Compound & Symmetry & Case & lab value & Method & Result \\
\hline
A-type Sc$_{2}$O$_{3}$ & - & - & Sc2O3 (Ia-3): standard entropy = 77 J/(mol K) (298 K) & r2SCAN, harmonic & upper-to-lower edge frequency ratio of the lowest phonon band gap (r2SCAN, 1 if no gap) 1; zero-point energy (r2SCAN) 67.5 meV/atom; harmonic vibrational entropy at 298 K from r2SCAN 90.5 J/(mol K) \\
CuAg intermetallic & P4/nmm & - & - & r2SCAN, harmonic & upper-to-lower edge frequency ratio of the lowest phonon band gap (r2SCAN, 1 if no gap) 1; zero-point energy (r2SCAN) 25.2 meV/atom; harmonic vibrational entropy at 298 K from r2SCAN 77.0 J/(mol K) \\
ScNi$_{4}$Zn$_{8}$ intermetallic & I4/mmm & element: Sc & - & r2SCAN, harmonic & upper-to-lower edge frequency ratio of the lowest phonon band gap (r2SCAN, 1 if no gap) 1; zero-point energy (r2SCAN) 30.6 meV/atom; harmonic vibrational entropy at 298 K from r2SCAN 434 J/(mol K); r2SCAN Sc-projected mean phonon frequency ⟨ω⟩ 158 1/cm; r²SCAN average force constant of scandium 74 N/m; RMS displacement of Sc along one axis at 0 K (r2SCAN) 0.0532 Å \\
LiHoMgWN$_{4}$ & Pc & - & - & r2SCAN, harmonic & upper-to-lower edge frequency ratio of the lowest phonon band gap (r2SCAN, 1 if no gap) 1.02; zero-point energy (r2SCAN) 72.9 meV/atom; harmonic vibrational entropy at 298 K from r2SCAN 149.6 J/(mol K) \\